Simulation summary

Rb2SeCl4 in I4/mmm
functional: r2SCAN+rVV10
volume: 31.9 Å^3/atom

tetragonal Ga4ZnPd3Y2 in P-4m2
functional: r2SCAN
bare intraband plasma frequency ħω_p: 5.19 eV
minimum unscreened plasma energy over polarizations: 3.43 eV
ħω of the lowest plasmon: 13.54 eV
LSPR quality factor −ε′/ε″ (λ = 633 nm): 0.99
solar energy absorption of an opaque layer: 32 %
fraction of daylight transmitted by a 10-nm-thick film: 42 %